## L21 ScAu₂In
PET-MAD-S 1.6 (machine-learned potential) results
unit-cell volume: 308.5 Å³
number of atoms in the cell: 16
volume per atom: 19.28 Å³

## La₃FeGe₅ in C2/m
r2SCAN results
unit cell volume (Z = 4): 840.6 Å³

## Lu₂GaInO₆ in P6̄m2
LDA results
conventional cell volume: 125.0 Å³
number of atoms in the cell: 10

## ilmenite zinc tin trioxide
PBEsol results
cell volume V (hexagonal axes): 343.6 Å³
number of atoms in the cell: 30

## double perovskite strontium gadolinium tantalate
PBE+U results
volume of the unit cell: 294.2 Å³
number of atoms in the cell: 20

## chalcopyrite CuGaS2 in I-42d
HSEsol results
unit cell volume (16 atoms): 293.0 Å³
volume per atom: 18.31 Å³

## LiSn₂O₃(OH)₃ in P1
r2SCAN+rVV10 results
volume of the unit cell (12 atoms): 119.5 Å³

## Sc₂PtSi₂ in C2/m
r2SCAN results
unit cell volume: 346.6 Å³
number of formula units Z: 4

## NiMnCl4 in Fdd2
r2SCAN results
unit cell volume: 984.5 Å³
number of atoms in the cell: 48

## Co₆PdNi in P3m1
EAM (force field) results
volume of the conventional unit cell (Z = 1): 93.47 Å³

## K₂NiCr₉S₁₆ in P1̄
r2SCAN results
conventional cell volume: 516.6 Å³
number of atoms in the cell: 28

## CaAl2Si2-type BaCd₂As₂
r2SCAN+rVV10 results
unit cell volume (Z = 1): 136.1 Å³